formula	symmetry	theory	cell volume (hexagonal axes) [Å³]	number of formula units Z
Al₄BAs₅	R3m	HSE06	633.5	3